## RbSmO2 [R-3m]
r2SCAN meta-GGA results
vib. entropy (50 K): 13.2 J/(mol K)
vib. entropy (100 K): 38.8 J/(mol K)
vib. entropy (200 K): 83.6 J/(mol K)
vib. entropy (298 K): 117.2 J/(mol K)
vib. entropy (600 K): 182.4 J/(mol K)
vib. entropy (1000 K): 232.4 J/(mol K)

## Ba2CaSe3 [P-3m1]
r2SCAN+rVV10 results
vib. entropy (50 K): 35.4 J/(mol K)
vib. entropy (100 K): 102.0 J/(mol K)
vib. entropy (200 K): 193.2 J/(mol K)
vib. entropy (298 K): 250.8 J/(mol K)
vib. entropy (600 K): 354.0 J/(mol K)
vib. entropy (1000 K): 429.6 J/(mol K)

## Li3AmSb2 [P-3m1]
r2SCAN meta-GGA results
vib. entropy (50 K): 29.4 J/(mol K)
vib. entropy (100 K): 76.8 J/(mol K)
vib. entropy (200 K): 151.2 J/(mol K)
vib. entropy (298 K): 204.0 J/(mol K)
vib. entropy (600 K): 303.6 J/(mol K)
vib. entropy (1000 K): 378.6 J/(mol K)

## terbium ruthenate (Tb2Ru2O7) [Fd-3m]
r2SCAN meta-GGA results
vib. entropy (50 K): 15 J/(mol K)
vib. entropy (100 K): 55 J/(mol K)
vib. entropy (200 K): 142 J/(mol K)
vib. entropy (298 K): 218 J/(mol K)
vib. entropy (600 K): 384 J/(mol K)
vib. entropy (1000 K): 518 J/(mol K)

## Ni2GaSeS2 [P1]
r2SCAN meta-GGA results
vib. entropy (50 K): 19.8 J/(mol K)
vib. entropy (100 K): 60.0 J/(mol K)
vib. entropy (200 K): 131.4 J/(mol K)
vib. entropy (298 K): 183.0 J/(mol K)
vib. entropy (600 K): 282.0 J/(mol K)
vib. entropy (1000 K): 357.6 J/(mol K)

## Ba2Ge [Pnma]
r2SCAN meta-GGA results
vib. entropy (50 K): 36.0 J/(mol K)
vib. entropy (100 K): 76.5 J/(mol K)
vib. entropy (200 K): 125.1 J/(mol K)
vib. entropy (298 K): 154.2 J/(mol K)
vib. entropy (600 K): 206.4 J/(mol K)
vib. entropy (1000 K): 244.5 J/(mol K)

## BaY2Ge3O10 [P2_1/m]
r2SCAN meta-GGA results
vib. entropy (50 K): 29 J/(mol K)
vib. entropy (100 K): 96 J/(mol K)
vib. entropy (200 K): 229 J/(mol K)
vib. entropy (298 K): 338 J/(mol K)
vib. entropy (600 K): 574 J/(mol K)
vib. entropy (1000 K): 768 J/(mol K)

## Ag4HgGe2S7 [Cc]
r2SCAN meta-GGA results
vib. entropy (50 K): 120 J/(mol K)
vib. entropy (100 K): 239 J/(mol K)
vib. entropy (200 K): 419 J/(mol K)
vib. entropy (298 K): 542 J/(mol K)
vib. entropy (600 K): 776 J/(mol K)
vib. entropy (1000 K): 951 J/(mol K)

## NaLiSe [Pnma]
r2SCAN meta-GGA results
vib. entropy (50 K): 8.4 J/(mol K)
vib. entropy (100 K): 29.7 J/(mol K)
vib. entropy (200 K): 66.6 J/(mol K)
vib. entropy (298 K): 92.7 J/(mol K)
vib. entropy (600 K): 142.5 J/(mol K)
vib. entropy (1000 K): 180.3 J/(mol K)

## Hg2SiTe4 [I-4]
r2SCAN+rVV10 results
vib. entropy (50 K): 76.3 J/(mol K)
vib. entropy (100 K): 156.1 J/(mol K)
vib. entropy (200 K): 259.0 J/(mol K)
vib. entropy (298 K): 324.1 J/(mol K)
vib. entropy (600 K): 443.1 J/(mol K)
vib. entropy (1000 K): 532.0 J/(mol K)

## La3GaOS5 [Pnma]
r2SCAN meta-GGA results
vib. entropy (50 K): 29 J/(mol K)
vib. entropy (100 K): 97 J/(mol K)
vib. entropy (200 K): 219 J/(mol K)
vib. entropy (298 K): 306 J/(mol K)
vib. entropy (600 K): 472 J/(mol K)
vib. entropy (1000 K): 598 J/(mol K)

## BaInP [Pnma]
r2SCAN+rVV10 results
vib. entropy (50 K): 18.3 J/(mol K)
vib. entropy (100 K): 48.6 J/(mol K)
vib. entropy (200 K): 91.8 J/(mol K)
vib. entropy (298 K): 119.7 J/(mol K)
vib. entropy (600 K): 171.0 J/(mol K)
vib. entropy (1000 K): 208.8 J/(mol K)

## SrVO3 [I4/mcm]
r2SCAN+U results
vib. entropy (50 K): 6.0 J/(mol K)
vib. entropy (100 K): 25.0 J/(mol K)
vib. entropy (200 K): 68.5 J/(mol K)
vib. entropy (298 K): 105.0 J/(mol K)
vib. entropy (600 K): 182.0 J/(mol K)
vib. entropy (1000 K): 243.5 J/(mol K)

## MgGaAlO4 [P4_122]
r2SCAN meta-GGA results
vib. entropy (50 K): 2.1 J/(mol K)
vib. entropy (100 K): 12.6 J/(mol K)
vib. entropy (200 K): 51.8 J/(mol K)
vib. entropy (298 K): 93.1 J/(mol K)
vib. entropy (600 K): 192.5 J/(mol K)
vib. entropy (1000 K): 276.5 J/(mol K)

## Nd2TiO5 [Pnma]
r2SCAN meta-GGA results
vib. entropy (50 K): 11.2 J/(mol K)
vib. entropy (100 K): 41.6 J/(mol K)
vib. entropy (200 K): 108.0 J/(mol K)
vib. entropy (298 K): 164.8 J/(mol K)
vib. entropy (600 K): 286.4 J/(mol K)
vib. entropy (1000 K): 384.0 J/(mol K)

## C24H20BCs [I-42m]
r2SCAN+rVV10 results
vib. entropy (50 K): 64 J/(mol K)
vib. entropy (100 K): 152 J/(mol K)
vib. entropy (200 K): 299 J/(mol K)
vib. entropy (298 K): 428 J/(mol K)
vib. entropy (600 K): 800 J/(mol K)
vib. entropy (1000 K): 1205 J/(mol K)

## magnesium silicon phosphide (MgSiP2) [Pna2_1]
r2SCAN meta-GGA results
vib. entropy (50 K): 5.2 J/(mol K)
vib. entropy (100 K): 20.8 J/(mol K)
vib. entropy (200 K): 57.2 J/(mol K)
vib. entropy (298 K): 87.6 J/(mol K)
vib. entropy (600 K): 150.4 J/(mol K)
vib. entropy (1000 K): 199.6 J/(mol K)

## BaCF [C2/m]
r2SCAN meta-GGA results
vib. entropy (50 K): 10.8 J/(mol K)
vib. entropy (100 K): 32.4 J/(mol K)
vib. entropy (200 K): 69.6 J/(mol K)
vib. entropy (298 K): 95.1 J/(mol K)
vib. entropy (600 K): 143.1 J/(mol K)
vib. entropy (1000 K): 179.7 J/(mol K)

## In(SeO3)Cl [Pbca]
r2SCAN+rVV10 results
vib. entropy (50 K): 15.6 J/(mol K)
vib. entropy (100 K): 48.0 J/(mol K)
vib. entropy (200 K): 105.0 J/(mol K)
vib. entropy (298 K): 149.4 J/(mol K)
vib. entropy (600 K): 241.2 J/(mol K)
vib. entropy (1000 K): 314.4 J/(mol K)

## Rb3Ta(O2)4 [I-42m]
r2SCAN meta-GGA results
vib. entropy (50 K): 55 J/(mol K)
vib. entropy (100 K): 132 J/(mol K)
vib. entropy (200 K): 252 J/(mol K)
vib. entropy (298 K): 341 J/(mol K)
vib. entropy (600 K): 524 J/(mol K)
vib. entropy (1000 K): 670 J/(mol K)

## Ag3AuO2 [R-3m]
r2SCAN meta-GGA results
vib. entropy (50 K): 66.0 J/(mol K)
vib. entropy (100 K): 122.4 J/(mol K)
vib. entropy (200 K): 193.2 J/(mol K)
vib. entropy (298 K): 241.8 J/(mol K)
vib. entropy (600 K): 338.4 J/(mol K)
vib. entropy (1000 K): 412.8 J/(mol K)

## Sr2SiO3Cl2 [I4/m]
r2SCAN meta-GGA results
vib. entropy (50 K): 22.4 J/(mol K)
vib. entropy (100 K): 69.6 J/(mol K)
vib. entropy (200 K): 150.4 J/(mol K)
vib. entropy (298 K): 210.4 J/(mol K)
vib. entropy (600 K): 331.2 J/(mol K)
vib. entropy (1000 K): 428.0 J/(mol K)

## Sc3Al5O12 [Ia-3d]
r2SCAN meta-GGA results
vib. entropy (50 K): 6 J/(mol K)
vib. entropy (100 K): 42 J/(mol K)
vib. entropy (200 K): 158 J/(mol K)
vib. entropy (298 K): 276 J/(mol K)
vib. entropy (600 K): 554 J/(mol K)
vib. entropy (1000 K): 792 J/(mol K)

## VSb(PO4)2 [P2_1/m]
r2SCAN+U results
vib. entropy (50 K): 14 J/(mol K)
vib. entropy (100 K): 50 J/(mol K)
vib. entropy (200 K): 131 J/(mol K)
vib. entropy (298 K): 200 J/(mol K)
vib. entropy (600 K): 362 J/(mol K)
vib. entropy (1000 K): 503 J/(mol K)